Computed values

Crystal, Space group, Functional, Bandwidth of spin-wave excitations [meV]
NiRhIr, C2/m, r2SCAN, 331
InLa₂Ni₉, "Cmmm, no. 65", r2SCAN, 202